Simulation summary

[r²SCAN] ScPt6Sn (space group P4/mmm): net spin moment = 0.00 μ_B/atom
[r2SCAN+rVV10] Cr3Fe3Ir2N2 (space group Fmmm) (remark: doubtful: the run may have ended in a false, metastable or unconverged electronic or spin state): net spin moment = 1.73 μ_B/atom
[r2SCAN+U] Ba3NpZr2O9 (space group P-3m1): net spin moment = 0.00 μ_B/atom
[r²SCAN] Sr2GaSbO6 (space group R-3): net spin moment = 0.00 μ_B/atom
[r²SCAN] YV2Al4 (space group I4/mmm): net spin moment = 0.00 μ_B/atom
[r²SCAN] Mg4As2Te (space group Fd-3m): net spin moment = 0.00 μ_B/atom
[HSE06+D3] SrSiAs2 (space group I-42d): net spin moment = 0.00 μ_B/atom
[r2SCAN+U+rVV10] Cs2RbVBr6 (space group Fm-3m): net spin moment = 0.20 μ_B/atom
[r²SCAN] TiFe4Al (space group F-43m): net spin moment = 1.18 μ_B/atom
[GGA-PBEsol] Sr2FeWO6 (space group Fm-3m), spins alternating (001) planes: net spin moment = 0.00 μ_B/atom
[r²SCAN] Al2CrS4 (space group P-1): net spin moment = 0.00 μ_B/atom
[GGA-PBEsol] FeCoSn4 (space group I422): net spin moment = 0.14 μ_B/atom
[r²SCAN] YbCuO2 (space group P4/mmm) (remark: the magnetic order is undecided): net spin moment = 0.12 μ_B/atom
[vdW-DF2] KNp2Te6 (space group Immm), +3% biaxial strain in the (001) plane (remark: doubtful: the k-mesh, or the interpolation on it, may be too coarse): net spin moment = 0.72 μ_B/atom
[r2SCAN+rVV10] Sr(NH3)2Te (space group Fddd): net spin moment = 0.00 μ_B/atom
[r2SCAN0] double perovskite Ba2YbTaO6: net spin moment = 0.10 μ_B/atom
[r²SCAN] Sc2SnSe (space group R-3m): net spin moment = 0.00 μ_B/atom
[r2SCAN0] Sr8RhZr7O24 (space group P-1) (remark: the magnetic order is undecided): net spin moment = 0.03 μ_B/atom
[PBEsol+SOC] ZrCo5 (space group P6/mmm): net spin moment = 1.03 μ_B/atom
[r2SCAN+rVV10] RbMnPu2Se4 (space group Cmcm): net spin moment = 0.75 μ_B/atom
[r²SCAN] MnPd5Sb (space group P4/mmm): net spin moment = 0.66 μ_B/atom
[r2SCAN+rVV10] Ba2VS4 (space group P21/m): net spin moment = 0.14 μ_B/atom
[r²SCAN] La2MnN3 (space group Immm): net spin moment = 0.00 μ_B/atom
[r²SCAN] Ca5Ni9P7 (space group P-6): net spin moment = 0.00 μ_B/atom